DFT results

Na3Li2ReO6 [C2/m]
functional: r²SCAN
effective electron mass at 4° to the a* axis: 2.1 m_0
electron m* (∥ b): 2.1 m_0
electron effective mass along a direction 4° from [001]: 3.0 m_0

URb$_{2}$S$_{2}$Br$_{2}$ [I4/mmm, #139]
functional: r2SCAN+rVV10
electron effective mass in the ab plane: 3.4 m_0

C$_{6}$H$_{16}$Cu$_{2}$N$_{2}$O$_{12}$ [P-1, #2]
functional: r2SCAN+rVV10
conduction-band effective mass along the [10−1] axis: 15 m_0

K5LiGe2O7 [P21/c]
functional: r²SCAN
effective electron mass at 27° to the [101] direction: 0.48 m_0
electron mass transverse to that direction: 0.46 m_0

Cu3FeCmTi3O12 [R-3]
functional: r2SCAN+U
electron effective mass in the ab plane: 1.4 m_0
electron effective mass along [001]: 1.8 m_0

PtCu$_{2}$Er$_{2}$Ba$_{3}$O$_{10}$ [C2/m, #12]
functional: r²SCAN
electron m* (∥ b): 17 m_0
effective electron mass in the a direction: 20 m_0

Rb2CaEuBi2 [P-4m2]
functional: r2SCAN+rVV10
electron effective mass in the ab plane: 0.27 m_0
electron effective mass along [001]: 0.39 m_0

C$_{4}$H$_{13}$N$_{3}$NiO$_{6}$V$_{2}$ [P-1, #2]
functional: r2SCAN+rVV10
electron effective mass at 12° from the b axis: 6.3 m_0
electron effective mass at 4° from the a axis: 30 m_0

TlSbS$_{2}$O$_{8}$ [P-3, #147]
functional: r²SCAN
electron effective mass in the ab plane: 2.1 m_0
electron effective mass along [001]: 1.6 m_0

CoKC$_{4}$O$_{4}$ [C2/c, #15]
functional: r²SCAN
electron m* (∥ b): 5.7 m_0
electron effective mass along a direction 3° from [001]: 7.8 m_0

C16H12BrMnN2O3S [P-1]
functional: r2SCAN+rVV10
electron effective mass at 3° from the a axis: 6.8 m_0
effective electron mass at 6° to the b* axis: 29 m_0

LiRbTeO$_{4}$ [I-4, #82]
functional: r²SCAN
electron effective mass in the ab plane: 0.77 m_0
electron effective mass along [001]: 0.65 m_0

Al$_{2}$BaTe$_{4}$ [P4/nbm, #125]
functional: r2SCAN+rVV10
electron effective mass in the ab plane: 0.34 m_0
electron effective mass along [001]: 0.30 m_0

FeRb$_{2}$Te$_{3}$O$_{12}$ [R-3m, #166]
functional: r²SCAN
electron effective mass in the ab plane: 1.5 m_0
electron effective mass along [001]: 2.4 m_0

AgBiP2Se6 [R-3]
functional: r2SCAN+rVV10
electron effective mass in the ab plane: 0.26 m_0
electron effective mass along [001]: 1.3 m_0

Mg$_{4}$NCl$_{5}$ [C2/m, #12]
functional: r2SCAN+rVV10
effective electron mass at 3° to the a* axis: 0.41 m_0
electron mass transverse to that direction: 0.35 m_0

V$_{3}$BiO$_{9}$ [C222$_{1}$, #20]
functional: r²SCAN
electron effective mass along [001]: 5.6 m_0
electron m* (∥ b): 12 m_0
effective electron mass in the a direction: 18 m_0

LiAgS [Cmme]
functional: r²SCAN
electron effective mass along [001]: 0.36 m_0
electron m* (∥ b): 0.45 m_0
effective electron mass in the a direction: 0.89 m_0

BaScB$_{2}$O$_{6}$ [C2/c, #15]
functional: r²SCAN
effective electron mass at 6° to the [101] direction: 1.4 m_0
electron m* (∥ b): 2.9 m_0
effective electron mass at 7° to the [10−1] direction: 4.9 m_0

Rh(NH$_{3}$)$_{3}$Cl$_{3}$ (trichlorotriamminerhodium(III)) [P2$_{1}$/m, #11]
functional: r2SCAN+rVV10
effective electron mass at 10° to the a* axis: 1.8 m_0
electron m* (∥ b): 3.0 m_0
electron effective mass along a direction 10° from [001]: 5.0 m_0

SnTiSe$_{3}$ [Pnma, #62]
functional: r2SCAN+rVV10
electron m* (∥ b): 0.37 m_0
effective electron mass in the a direction: 3.3 m_0
electron effective mass along [001]: 9.2 m_0

Hf$_{2}$ON$_{2}$ [P1, #1]
functional: r²SCAN
effective electron mass at 6° to the a* axis: 0.62 m_0
effective electron mass at 16° to the [01−1] direction: 0.64 m_0
effective electron mass at 14° to the [011] direction: 0.78 m_0

CuGa2AsTe2 [I-4m2]
functional: r2SCAN+rVV10
electron effective mass in the ab plane: 0.065 m_0
electron effective mass along [001]: 0.074 m_0

Sr$_{2}$Nb$_{2}$O$_{7}$ (strontium pyroniobate) [Cmcm, #63]
functional: r²SCAN
effective electron mass in the a direction: 0.43 m_0
electron effective mass along [001]: 1.3 m_0
electron m* (∥ b): 1.9 m_0

Mn$_{7}$F$_{16}$ [R-3, #148]
functional: r2SCAN+U
electron effective mass in the ab plane: 19 m_0

Ga$_{4}$NaI$_{5}$ [I4/m, #87]
functional: r2SCAN+rVV10
electron effective mass in the ab plane: 0.40 m_0
electron effective mass along [001]: 0.26 m_0

Tc$_{2}$CuTlO$_{8}$ [C2/m, #12]
functional: r²SCAN
electron effective mass at 2° from the a axis: 1.0 m_0
m$_{e}$* (2° from c*): 1.8 m_0
electron m* (∥ b): 2.6 m_0

Sr2PuHfO6 [C2/m]
functional: r²SCAN
m$_{e}$* (⊥ bc): 2.9 m_0
electron m* (∥ b): 14 m_0
electron effective mass along [001]: 15 m_0

V$_{4}$Pb$_{7}$O$_{8}$F$_{18}$ [P2$_{1}$/c, #14]
functional: r²SCAN
electron m* (∥ b): 9.1 m_0
effective electron mass at 10° to the a* axis: 19 m_0
electron effective mass along a direction 10° from [001]: 30 m_0

CuAg$_{2}$LiBr$_{4}$ [Pmn2$_{1}$, #31]
functional: r2SCAN+rVV10
electron effective mass along [001]: 0.27 m_0
electron m* (∥ b): 0.30 m_0
effective electron mass in the a direction: 0.31 m_0

C$_{12}$H$_{18}$Cd$_{3}$N$_{12}$O$_{2}$S$_{4}$ [P-1, #2]
functional: r2SCAN+rVV10
electron effective mass along a direction 8° from [001]: 1.5 m_0
electron effective mass at 12° from the a axis: 2.6 m_0
effective electron mass at 5° to the b* axis: 4.0 m_0

AlSrSi$_{5}$O$_{2}$N$_{7}$ [P1, #1]
functional: r²SCAN
effective electron mass at 10° to the [011] direction: 0.44 m_0
effective electron mass at 15° to the [1−11] direction: 0.46 m_0
effective electron mass at 22° to the a* axis: 0.54 m_0